YIr2(100) on hexagonal GaN(11-20) / r²SCAN+rVV10 (remark: this method failed a lab check: work of separation) / work of separation: 2.58 J/m²